Calculated properties

When MgZn2-type GdRu2 is calculated with HSE06 hybrid DFT, the total spin moment is 5.96 μB per formula unit. We ran HSE06 hybrid DFT on As1 Mn1 S3 Se1 (#2) (remark: another spin order may be lower) and found that its total spin moment is 2.14 μB per formula unit. When dimanganese nitride (#58) is calculated with DFT (PBEsol) (remark: another spin order may be lower), the total spin moment is 3.59 μB per formula unit. We ran r2SCAN meta-GGA on potassium indium oxide (KInO2) (#61) and found that its total spin moment is 0.00 μB per formula unit. We ran DFT (PBE) on the Ni-Pt compound NiPt (#187) and found that its total spin moment is 1.08 μB per formula unit. We ran r2SCAN meta-GGA on the Ta-Re-Os compound Ta2ReOs (#225) and found that its total spin moment is 0.00 μB per formula unit. We ran DFT (PBE) on neodymium nickel silicide (NdNi2Si2) (#139) (remark: 4f moments left out) and found that its total spin moment is 0.00 μB per formula unit. We ran DFT (PBEsol) on lanthanum bismuth telluride (La2BiTe) (#141) and found that its total spin moment is 0.00 μB per formula unit.